| crystal | symmetry | case | theory | surface electron affinity [eV] |
|---|---|---|---|---|
| InGaN2 | P3m1 | (11-20) surface, 5.1 Å film | PBE | 4.7 |